| formula | space group | case | theory | result |
|---|---|---|---|---|
| C8H8DyNO9 | P-1 | - | r2SCAN+rVV10 | electron mass within layers 4.5 m_e; electron density of states mass 3.7 m_e; effective density of conduction states at 300 K 1.8e+20 per cm³; distance to the next conduction band 0.12 eV; hole mass 17 m_e; hole density of states mass 11 m_e |
| Mg₃HgSe₄ (100) | Pmn2₁ | terminated by MgHgSe₂ over Mg₂Se₂, from the bulk band edges | HSE06 | surface ionization energy 6.68 eV |